Ag1 Co4 Zn5 (#20) by PBEsol → enthalpy of formation 0.0 eV atom⁻¹
Co1 Fe3 V2 (#194) by MACE-MPA-0 (machine-learned potential) → enthalpy of formation 0.0 eV atom⁻¹
Si2 Sn1 (#74) by PET-OMat-S (machine-learned potential) → enthalpy of formation 0.3 eV atom⁻¹
As2 K1 Np1 O8 (#12) by r2SCAN+U → enthalpy of formation -2.1 eV atom⁻¹
Mo1 Ni1 (#51) by PBEsol → enthalpy of formation 0.0 eV atom⁻¹
Ca3 Cs4 I10 (#139) by r2SCAN+rVV10 → enthalpy of formation -1.8 eV atom⁻¹
CaNiGeN (P4/nmm) by r2SCAN → enthalpy of formation -0.7 eV atom⁻¹
Ba3 Pd4 Tl4 (#71) by r2SCAN → enthalpy of formation -0.5 eV atom⁻¹
Ni3P (I-4) by PET-OMat (a learned potential that was trained on PBE), at its own relaxed structure and not DFT's → enthalpy of formation -0.4 eV atom⁻¹; vs experiment: formation enthalpy = -50.2 kcal/mol, or -0.544 eV/atom (298 K)
Mn4 O7 (#2) by r2SCAN+U → enthalpy of formation -1.9 eV atom⁻¹
Ag1 Pd2 Pr2 (#127) by r2SCAN → enthalpy of formation -0.7 eV atom⁻¹
Sn5SSeTe3 (Cm) by r2SCAN → enthalpy of formation -0.3 eV atom⁻¹